DFT results

Formula, Space group, Functional, Result
PdCrP, P-62m, r²SCAN, mean Cr Bader volume 10.8 Å³; mean Pd Bader volume 15.8 Å³; mean P Bader volume 16.0 Å³
CrB-type YGe, -, r²SCAN, mean Y Bader volume 17.0 Å³; mean Ge Bader volume 28.5 Å³
Hf2Pd3Zn2, C2/m, r²SCAN, mean Hf Bader volume 13.8 Å³; mean Pd Bader volume 20.0 Å³; mean Zn Bader volume 14.9 Å³
Bi2In6Rh, P-62m, r²SCAN+rVV10, mean Rh Bader volume 21.2 Å³; mean In Bader volume 23.8 Å³; mean Bi Bader volume 32.8 Å³
Sn2Mg3Ca, C2/m, r²SCAN, mean Ca Bader volume 17.2 Å³; mean Mg Bader volume 8.7 Å³; mean Sn Bader volume 56.6 Å³
SrCaMg2Ag4, R-3m, r²SCAN, mean Sr Bader volume 22.1 Å³; mean Ca Bader volume 15.6 Å³; mean Mg Bader volume 9.4 Å³; mean Ag Bader volume 35.3 Å³
SnAuYTe3, Cmcm, r²SCAN+rVV10, mean Y Bader volume 16.1 Å³; mean Au Bader volume 24.9 Å³; mean Sn Bader volume 25.3 Å³; mean Te Bader volume 35.3 Å³
γ-brass Zn11Fe2, -, r²SCAN, mean Fe Bader volume 12.8 Å³; mean Zn Bader volume 13.8 Å³
C16H8S4Se4, P-1, r²SCAN+rVV10, mean C Bader volume 11.5 Å³; mean H Bader volume 6.5 Å³; mean Se Bader volume 30.3 Å³; mean S Bader volume 25.6 Å³
Y2PdPt3Al4, P-4m2, r²SCAN, mean Y Bader volume 15.6 Å³; mean Pd Bader volume 23.6 Å³; mean Pt Bader volume 33.2 Å³; mean Al Bader volume 7.1 Å³
SnInZnS4, Imma, r²SCAN, mean Zn Bader volume 14.2 Å³; mean In Bader volume 15.0 Å³; mean Sn Bader volume 17.2 Å³; mean S Bader volume 27.0 Å³
Sn2In2Ba, I4/mmm, r²SCAN, mean Ba Bader volume 31.2 Å³; mean In Bader volume 29.9 Å³; mean Sn Bader volume 34.2 Å³
Au5MgSb, P4/mmm, r²SCAN, mean Mg Bader volume 5.6 Å³; mean Au Bader volume 21.8 Å³; mean Sb Bader volume 22.9 Å³
IrNi2Sr2, C2/c, r²SCAN, mean Sr Bader volume 19.6 Å³; mean Ni Bader volume 20.3 Å³; mean Ir Bader volume 29.8 Å³
In5Rh6Sc, Cmmm, r²SCAN, mean Sc Bader volume 9.9 Å³; mean Rh Bader volume 18.6 Å³; mean In Bader volume 15.1 Å³
NpBaK2Se4, P2/m, r²SCAN+rVV10, mean K Bader volume 22.5 Å³; mean Ba Bader volume 27.4 Å³; mean Np Bader volume 21.3 Å³; mean Se Bader volume 41.4 Å³
Zn2Ti8C3N3, P-3m1, r²SCAN, mean Ti Bader volume 8.9 Å³; mean Zn Bader volume 21.1 Å³; mean C Bader volume 12.5 Å³; mean N Bader volume 11.5 Å³
CaH4C4O6 (calcium tartrate), C2221, r²SCAN, mean Ca Bader volume 11.7 Å³; mean H Bader volume 3.5 Å³; mean C Bader volume 5.4 Å³; mean O Bader volume 14.8 Å³
K3NaBr4, Cmmm, r²SCAN+rVV10, mean K Bader volume 21.4 Å³; mean Na Bader volume 10.5 Å³; mean Br Bader volume 46.5 Å³
BiCe2Rb3Se6, C2/m, r²SCAN+rVV10, mean Rb Bader volume 28.8 Å³; mean Ce Bader volume 21.6 Å³; mean Bi Bader volume 24.4 Å³; mean Se Bader volume 39.3 Å³
Pd2RhFe, Pmmn, r²SCAN, mean Fe Bader volume 10.6 Å³; mean Rh Bader volume 15.4 Å³; mean Pd Bader volume 15.3 Å³
Y2Cu16Zn, R3m, r²SCAN, mean Y Bader volume 15.0 Å³; mean Cu Bader volume 13.4 Å³; mean Zn Bader volume 13.1 Å³
La2Rh3Pt, R-3m, r²SCAN, mean La Bader volume 19.5 Å³; mean Rh Bader volume 18.2 Å³; mean Pt Bader volume 20.3 Å³
LaTiTaGe2, I-4m2, r²SCAN, mean La Bader volume 21.9 Å³; mean Ti Bader volume 12.2 Å³; mean Ta Bader volume 20.8 Å³; mean Ge Bader volume 24.3 Å³